DFT results

When AsNaS$_3$Zn (P2$_1$/m) is calculated with DFT-HSE06, the calculated least direct gap is 2.15 eV and the calculated band gap with spin-orbit coupling is 1.99 eV.